{"formula": "Ra2BiI", "sg": "I41/amd", "xc": "r²SCAN+rVV10", "net spin moment [Bohr magnetons per atom]": 0.00}
{"formula": "orthorhombic Fe2Cs2O3Se", "sg": "Pnc2", "xc": "r2SCAN", "net spin moment [Bohr magnetons per atom]": 0.00}
{"formula": "rhombohedral Ag3Cs3P2", "sg": "R-3m", "xc": "r2SCAN", "net spin moment [Bohr magnetons per atom]": 0.00}
{"formula": "tetragonal Ba3Rb6P4S16", "sg": "P-42m", "xc": "r²SCAN+rVV10", "net spin moment [Bohr magnetons per atom]": 0.00}
{"formula": "rock-salt tin(II) sulfide", "sg": "Fm-3m", "xc": "vdW-DF3-opt2", "net spin moment [Bohr magnetons per atom]": 0.00}
{"formula": "monoclinic LiAsH2", "sg": "C2", "xc": "r²SCAN+rVV10", "net spin moment [Bohr magnetons per atom]": 0.00}
{"formula": "tetragonal Al6VTi", "sg": "P4/mmm", "xc": "PBE", "net spin moment [Bohr magnetons per atom]": 0.00}
{"formula": "orthorhombic Rb2I3Br3", "sg": "Pmc2_1", "xc": "r²SCAN+rVV10", "net spin moment [Bohr magnetons per atom]": 0.00}
{"formula": "orthorhombic vanadia", "sg": "Fdd2", "xc": "r2SCAN", "net spin moment [Bohr magnetons per atom]": 0.00}
{"formula": "AgBiS2", "sg": "R-3m", "xc": "r²SCANh", "net spin moment [Bohr magnetons per atom]": 0.00}
{"formula": "tetragonal HgCaBa", "sg": "I4mm", "xc": "PBEsol", "net spin moment [Bohr magnetons per atom]": 0.00}
{"formula": "Cu2ZnTiS4", "sg": "P222", "xc": "r2SCAN", "net spin moment [Bohr magnetons per atom]": 0.00}
{"formula": "orthorhombic UHgO4", "sg": "Cmmm", "xc": "r2SCAN", "net spin moment [Bohr magnetons per atom]": 0.00}
{"formula": "orthorhombic ytterbium trifluoride", "xc": "r2SCAN", "remark": "the magnetic order is undecided", "net spin moment [Bohr magnetons per atom]": 0.25}
{"formula": "tetragonal AlOs2Sc3", "sg": "P4/mmm", "xc": "r2SCAN", "net spin moment [Bohr magnetons per atom]": 0.00}
{"formula": "B6As3S", "sg": "P-3m1", "xc": "r²SCAN+rVV10", "net spin moment [Bohr magnetons per atom]": 0.00}
{"formula": "Eu4Pd7Ge6", "sg": "Im-3m", "xc": "r2SCAN", "net spin moment [Bohr magnetons per atom]": 0.00}
{"formula": "Sr2Ca2Mg7N8", "sg": "P3m1", "xc": "r2SCAN", "net spin moment [Bohr magnetons per atom]": 0.00}
{"formula": "orthorhombic MoCoI5", "sg": "Ama2", "xc": "r²SCAN+U+rVV10", "net spin moment [Bohr magnetons per atom]": 0.00}
{"formula": "tetragonal lanthanum monohydride", "sg": "P4_2/mmc", "xc": "r²SCAN+rVV10", "net spin moment [Bohr magnetons per atom]": 0.00}
{"formula": "trigonal CoNa2F6", "sg": "P-31m", "xc": "r²SCAN+U", "net spin moment [Bohr magnetons per atom]": 0.00}
{"formula": "tetragonal SnHgRb2Te4", "sg": "I-42m", "xc": "r²SCAN+rVV10", "net spin moment [Bohr magnetons per atom]": 0.00}
{"formula": "rhombohedral BiBa2I", "sg": "R-3m", "xc": "r2SCAN", "net spin moment [Bohr magnetons per atom]": 0.00}
{"formula": "monoclinic Fe2Se3S", "sg": "Pm", "xc": "r2SCAN", "net spin moment [Bohr magnetons per atom]": 0.00}
{"formula": "Sr2AlSbO6", "sg": "I4/m", "xc": "HSE06", "net spin moment [Bohr magnetons per atom]": 0.00}
{"formula": "monoclinic Ta2ScTbO8", "sg": "P2", "xc": "r2SCAN", "remark": "4f moments left out", "net spin moment [Bohr magnetons per atom]": 0.00}
{"formula": "tetragonal Co3Ba2O7", "sg": "P-42_1m", "xc": "r²SCAN+U", "remark": "the magnetic order is undecided", "net spin moment [Bohr magnetons per atom]": 0.00}
{"formula": "NbMoSSeTe2", "sg": "P3m1", "case": "2 + 2 superlattice", "xc": "rev-vdW-DF2", "net spin moment [Bohr magnetons per atom]": 0.03}
{"formula": "Ce4B2N5", "sg": "C2/m", "xc": "PBE", "net spin moment [Bohr magnetons per atom]": 0.16}
{"formula": "tetragonal Al2Zr5Sc", "sg": "I4/mmm", "xc": "r2SCAN", "net spin moment [Bohr magnetons per atom]": 0.00}
{"formula": "tetragonal Ru2EuP2", "sg": "I4/mmm", "xc": "r2SCAN", "net spin moment [Bohr magnetons per atom]": 1.37}
{"formula": "tetragonal cesium hexachloroiridate", "sg": "I4/mmm", "xc": "r2SCAN", "net spin moment [Bohr magnetons per atom]": 0.00}